Computed values

DFT-r2SCAN run on Ca4NpN4 (C2/m) finished: electron effective mass along [010] = 1.6 m_e, a-axis electron effective mass = 3.9 m_e
DFT-r2SCAN run on K2RuO4 (Pnma, #62) finished: a-axis electron effective mass = 24 m_e
r²SCAN+rVV10 run on 4H-SnS2 finished: m_e* (∥ ab) = 0.36 m_e, electron effective mass m_e* along the c direction = 0.63 m_e
DFT-r2SCAN run on K2RhS2 (Immm, #71) finished: a-axis electron effective mass = 0.56 m_e, electron effective mass m_e* along the c direction = 4.8 m_e, electron effective mass along [010] = 5.7 m_e
r²SCAN+U run on Li3Ca2MoO6 (C2/m, #12) finished: electron effective mass along [010] = 15 m_e, effective mass m_n* for electrons 4° away from [101] = 16 m_e, effective mass m_n* for electrons 7° away from [10−1] = 47 m_e
r²SCAN+rVV10 run on EuAg2GeSe4 (I222) finished: a-axis electron effective mass = 0.38 m_e, electron effective mass m_e* along the c direction = 0.38 m_e, electron effective mass along [010] = 0.47 m_e
DFT-r2SCAN run on Na3Li3MgCl8 (R-3m) finished: m_e* (∥ ab) = 0.45 m_e, electron effective mass m_e* along the c direction = 0.42 m_e
DFT-r2SCAN run on CaCuPdF6 (P42nm, #102) finished: m_e* (∥ ab) = 3.2 m_e